Compound & Space group & Case & Functional & Result \\
\hline
ScNiPdAl & F-43m & - & r2SCAN meta-GGA & 3d-projected local density of states at the Fermi level per eV per scandium atom 0.51; 3d-projected local density of states at the Fermi level per eV per nickel atom 0.58; 4d-projected local density of states at the Fermi level per eV per palladium atom 0.23; 3p-projected local density of states at the Fermi level per eV per aluminum atom 0.45 \\
BaAgCuBi$_2$ & P4/nmm & - & HSE06 hybrid DFT & lowest ω$_{opt}$(Γ) (< 0 if imaginary) 25.38 cm^-1 \\
boron oxide-I & - & conduction-band electrons & HSE06 with spin–orbit coupling & maximum S²σ/τ at room temperature 10 ×10¹⁰ W/(m K² s); maximum S²σ/τ at 600 K 25 ×10¹⁰ W/(m K² s); maximum S²σ/τ at 900 K 38 ×10¹⁰ W/(m K² s) \\
C$_{14}$H$_{10}$N$_6$S$_4$Zn & P2$_1$2$_1$2 & - & r2SCAN+rVV10 & Zn 3d electron count per atom (filled states) 9.9; mean energy of the filled zinc 3d states measured from the valence band edge -5.02 eV; C 2p electron count per atom (filled states) 2.4; mean energy of the filled carbon 2p states measured from the valence band edge -5.17 eV; N 2p electron count per atom (filled states) 3.6; mean energy of the filled nitrogen 2p states measured from the valence band edge -4.47 eV \\